* ordered Ba0.25Sr0.75F2 (space group Pm-3m), Sr_Ba: r2SCAN with HSE06 band edges (remark: Its formation energy is below zero at every Fermi level, so either the crystal takes up this defect in bulk, or a competing phase that would limit it isn't listed) emission width at 300 K (electron capture at charge +1) 1.02 eV